{"compound": "delafossite CuO₂Y", "space_group": "R-3m", "system": "(11-20) plane strained biaxially by -1%", "method": "vdW-DF3-opt1", "strain energy Es [meV atom⁻¹]": 2.873, "avg. in-plane stress (+ = tension) [GPa]": -2.675}
{"compound": "C54 TiSi2", "space_group": "Fddd", "system": "+1.6% biaxial strain in the (100) plane", "method": "PET-OMat-S (machine-learned potential)", "strain energy Es [meV atom⁻¹]": 7.360, "avg. in-plane stress (+ = tension) [GPa]": 5.052}
{"compound": "MoSi2-type AlAu₂", "system": "(001) plane strained biaxially by -0.5%", "method": "MACE-MPA-0 (machine-learned potential)", "strain energy Es [meV atom⁻¹]": 0.209, "avg. in-plane stress (+ = tension) [GPa]": -0.383}
{"compound": "hexagonal LiO", "space_group": "P63/mmc", "system": "-0.8% biaxial strain in the (0001) plane", "method": "DFT-LDA", "strain energy Es [meV atom⁻¹]": 0.769, "avg. in-plane stress (+ = tension) [GPa]": -1.995}